Simulation summary

tin(II) fluoride (SnF₂) (Cmcm) / rev-vdW-DF2 / unit cell volume: 219.4 Å³ / number of formula units Z: 4
Bi₈Te₃ (R3̄m) / GFN1-xTB (tight binding) / unit cell volume (hexagonal axes): 1068 Å³ / number of atoms in the cell: 33 / volume per atom: 32.38 Å³
Na2Cu2MgZnTe4 (P21/m) / r2SCAN / unit cell volume: 524.4 Å³ / number of atoms in the cell: 20
PSe (P3̄m1) / PET-OMat-S+D3(BJ) (machine-learned potential) / unit cell volume: 233.8 Å³ / number of atoms in the cell: 12
La₄Pt₄SbP₃ (Imm2) / MACE-MPA-0 (machine-learned potential) / unit cell volume: 538.5 Å³ / number of formula units Z: 2 / volume per atom: 22.44 Å³
spinel cobalt rhodite / PET-OMat-S (machine-learned potential) / unit cell volume: 634.0 Å³ / number of atoms in the cell: 56 / volume per atom: 11.32 Å³
K3Cu4Se4 (C2/m) / r2SCAN / unit cell volume (22 atoms): 517.9 Å³ / volume per atom: 23.54 Å³
Nb₂Pt (I4/mcm) / PET-MAD-S 1.6 (machine-learned potential) / unit cell volume (12 atoms): 212.7 Å³